{"formula": "Cr₃B₂", "sg": "No. 127", "xc": "r²SCAN", "plasma energy [eV]": 2.57, "root-mean-square Fermi velocity [×10⁵ m/s]": 1.85, "ρ·λ [×10⁻¹⁶ Ω m²]": 15.3, "smallest principal plasma frequency [eV]": 2.44, "largest principal plasma frequency [eV]": 2.80, "product of resistivity and electron mean free path along the most favourable axis [×10⁻¹⁶ Ω m²]": 13.2}
{"formula": "RbTl(SeO₄)₂", "sg": "No. 148", "xc": "HSE06", "theoretical lowest direct bandgap [eV]": 3.96, "theoretical Eg (with SOC) [eV]": 3.81, "theoretical smallest same-k valence-to-conduction gap with SOC [eV]": 3.96}
{"formula": "WTi3O8", "sg": "Immm", "case": "neutral Ti vacancy (site 2 of 2), 36-atom cell", "xc": "GGA-PBEsol", "density of states within about 0.4 eV of the Fermi energy [states/eV per atom]": 0.363, "total spin moment ms of the cell [μ_B]": 0.000, "largest single-site spin moment (m_max) [μ_B]": 0.000}
{"formula": "Al₆As₅Sb", "sg": "No. 146", "case": "neutral Vac_As (site 3 of 3), 48-atom cell, from the pure elements", "xc": "HSE06", "remark": "doubtful: it includes the strain energy of another functional's geometry", "formation enthalpy [eV]": 4.37}
{"formula": "Ca₄Sn₂S₃O₅", "sg": "No. 6", "case": "-1% biaxial strain in the (001) plane", "xc": "PBE0-1/3", "theoretical bandgap [eV]": 3.23}
{"formula": "Sr₂NiI", "sg": "No. 11", "xc": "GGA-PBEsol", "E_f [eV per atom]": -0.73}
{"formula": "SrRuO₃", "sg": "No. 140", "case": "dilute F_O", "xc": "r²SCAN", "solution energy at the solubility limit [eV]": 1.39, "volume change [Å³ per solute atom]": 3.1}
{"formula": "K4V2O3(SO4)4", "sg": "P-1", "xc": "r2SCAN + SOC", "spin splitting of the valence band [meV]": 0.00, "VB spin-splitting coefficient α [eV Å]": 0.00, "CB spin splitting [meV]": 0.00, "conduction band spin splitting parameter αc [eV Å]": 0.00}
{"formula": "Ag2MgGeTe4", "sg": "I-42m", "xc": "r2SCAN+rVV10", "theoretical smallest same-k valence-to-conduction gap with SOC [eV]": 0.16}
{"formula": "C6H3I3", "sg": "P212121", "case": "at 6 GPa", "xc": "r²SCAN", "conduction-band effective mass [m_e]": 0.99}
{"formula": "CeCoH₆", "sg": "No. 166", "xc": "r²SCAN", "me* in the ab plane [m_e]": 0.92, "me* along c [m_e]": 0.95}
{"formula": "HfPt₃S₈", "sg": "No. 164", "case": "on the lattice of TiPt3S8", "xc": "HSEsol", "theoretical bandgap [eV]": 0.81}
{"formula": "Sr₂Ag₂Sn", "sg": "No. 127", "xc": "r²SCAN", "plasma energy [eV]": 3.85, "root-mean-square Fermi velocity [×10⁵ m/s]": 6.35, "ρ·λ [×10⁻¹⁶ Ω m²]": 22.3, "smallest principal plasma frequency [eV]": 2.88, "largest principal plasma frequency [eV]": 5.29, "product of resistivity and electron mean free path along the most favourable axis [×10⁻¹⁶ Ω m²]": 12.6}
{"formula": "Sr₂Ni₅Zn₁₂", "sg": "No. 166", "xc": "r²SCAN", "volume per atom [Å³ per atom]": 15.2}
{"formula": "RbLaF4", "sg": "P4/mmm", "xc": "HSE06", "theoretical lowest direct bandgap [eV]": 8.94, "theoretical Eg (with SOC) [eV]": 8.53}
{"formula": "SrMg₃S₄", "sg": "No. 65", "xc": "M06", "theoretical min. direct gap [eV]": 4.369}
{"formula": "TiRuNi₂Si₅", "sg": "No. 156", "xc": "RPA@r2SCAN", "E_f [eV per atom]": -0.33}
{"formula": "AuCl", "sg": "No. 141", "case": "Vac_Cl, in equilibrium with the phases into which the crystal would decompose", "xc": "r2SCAN+rVV10 with HSE06 band edges", "energy of defect formation with the Fermi level at the gap centre [eV]": 1.75}
{"formula": "ordered CuBSe₀.₅S₁.₅", "sg": "No. 5", "case": "Si_B", "xc": "HSE06", "(1+/1-) defect level above the top of the valence band [eV]": 2.03, "(1+/1-) defect level below the bottom of the conduction band [eV]": 0.54}
{"formula": "zinc-blende BeS", "case": "-0.5% biaxial strain in the (111) plane", "xc": "r²SCAN", "min. optical phonon freq. at Γ (imag. as negative) [cm^-1]": 558.6, "direction-averaged lattice contribution to the thermal conductivity at room temperature [W/mK]": 158.2, "phonon thermal conductivity κph in the plane normal to c at room temperature [W/mK]": 156.8, "phonon thermal conductivity along the c-axis at room temperature [W/mK]": 160.8, "κl,avg (300 K, no isotope scattering) [W/mK]": 172.5}
{"formula": "ZrPt₅Si", "sg": "No. 123", "xc": "r²SCAN", "CIE 1976 lightness": 80, "a* (CIELAB colour)": 2, "b*": -3, "C*ab": 4}
{"formula": "LaCuTeS", "sg": "No. 14", "case": "Mg_Cu", "xc": "HSE06", "(1+/0) defect level above the top of the valence band [eV]": 1.05, "(1+/0) defect level below the bottom of the conduction band [eV]": 0.01}
{"formula": "Mn₅Sb₂", "sg": "No. 72", "xc": "r²SCAN", "net magnetic moment μ [μB/atom]": 0.18}
{"formula": "InIBr₂", "sg": "No. 8", "xc": "rVV10", "volume per atom [Å³ per atom]": 34.8}
{"formula": "orthorhombic ScAlN₂ (010) [wurtzite (10-10)] on a cubic GaN (100) substrate", "xc": "r2SCAN+rVV10", "work of separation (WoS) [J m⁻²]": 3.28, "d_min (film–substrate) [Å]": 1.77, "interface dipole Δ [eV]": -0.58}
{"formula": "ordered Hf₀.₅Zr₀.₅O₂", "sg": "No. 7", "case": "Mg_Hf-W_Hf, an ordered alloy", "xc": "HSE06", "remark": "the host may rearrange around Mg_Hf–W_Hf(+3); the host may rearrange around Mg_Hf(+1); a lower state of Mg_Hf(+1) may be missing", "E_bind (> 0 is attractive) for (Mg_Hf-W_Hf)³⁺ from Mg_Hf¹⁺ + W_Hf²⁺ [eV]": 0.15}
{"formula": "SrRhCu₂", "sg": "No. 59", "xc": "r²SCAN", "CIE 1976 lightness": 78, "a* (CIELAB colour)": -2, "b*": 1, "C*ab": 2}
{"formula": "monolayer HfSe2 on Pt(100)", "xc": "r2SCAN+rVV10 with HSE06 band edges", "remark": "the sheet didn't stay whole; this method failed a lab check: a barrier's change between two contacts, against spectra", "electron injection barrier [eV]": 0.788, "hole injection barrier [eV]": 0.348}
{"formula": "L12 Ni₃Pt", "sg": "No. 221", "xc": "r²SCAN", "Raman scattering efficiency S of the strongest mode [×10⁻⁹ per cm per sr]": 0, "Raman efficiency summed over all modes [×10⁻⁹ per cm per sr]": 0}
{"formula": "Ca₄CrCo₂C₅", "sg": "No. 12", "xc": "r²SCAN", "plasma energy [eV]": 1.75, "root-mean-square Fermi velocity [×10⁵ m/s]": 2.37, "ρ·λ [×10⁻¹⁶ Ω m²]": 41.5, "smallest principal plasma frequency [eV]": 0.70, "largest principal plasma frequency [eV]": 2.70, "product of resistivity and electron mean free path along the most favourable axis [×10⁻¹⁶ Ω m²]": 18.0}
{"formula": "Li₄Ca₂MgSi₂N₆", "sg": "No. 12", "xc": "r²SCAN", "E_f [eV per atom]": -1.14}
{"formula": "Sc₄CSeS₂", "sg": "No. 65", "xc": "r²SCAN", "density of states within about 0.4 eV of the Fermi energy [states/eV per atom]": 0.318}